Calculated properties

Crystal & Symmetry & Theory & Result \\
\hline
ordered Na$_{2}$Mo$_{0.5}$W$_{0.5}$O$_{4}$ & F$\bar{4}$3m, no. 216 & DFT (PBEsol) & cell volume V (56 atoms) 753.1 Å³ \\
HoPd2Tl & Fm-3m & DFT (r2SCAN) & unit cell volume (Z = 4) 310.2 Å³; volume per atom 19.39 Å³ \\
Fe$_{6}$InSi & P$\bar{6}$m2, no. 187 & DFT (PBEsol) & volume of the unit cell 96.40 Å³; number of atoms in the cell 8 \\
S$_{2}$ScTl & P6$_{3}$/mmc, no. 194 & DFT (r2SCAN) & volume of the conventional unit cell 185.7 Å³; number of formula units Z 2; volume per atom 23.21 Å³ \\
H$_{2}$KSb & C2, no. 5 & r2SCAN+rVV10 & unit-cell volume 190.9 Å³; number of atoms in the cell 8 \\
Fe$_{3}$GaIr$_{4}$ & P4/mmm, no. 123 & DFT (r2SCAN) & cell volume V (Z = 1) 109.0 Å³ \\
Cl$_{2}$PuS$_{2}$ & C2/m, no. 12 & r2SCAN+rVV10 & conventional cell volume (Z = 4) 527.4 Å³; volume per atom 26.37 Å³ \\
W4Si3Ge5 & Imm2 & hybrid DFT (HSE06) & unit cell volume 344.2 Å³; number of atoms in the cell 24 \\
BaCu$_{4}$Sc & P6/mmm, no. 191 & DFT (PBE) & unit cell volume (Z = 1) 122.9 Å³; volume per atom 20.48 Å³ \\
Pb2ScVO6 & Amm2 & LDA+U & unit cell volume (20 atoms) 257.0 Å³ \\
BaCaHf$_{2}$O$_{6}$ & P4/mmm, no. 123 & DFT (PBEsol) & unit cell volume 138.7 Å³; number of formula units Z 1 \\
Ag$_{2}$Se & Cmce, no. 64 & DFT (LDA) & unit cell volume 226.2 Å³; number of atoms in the cell 12 \\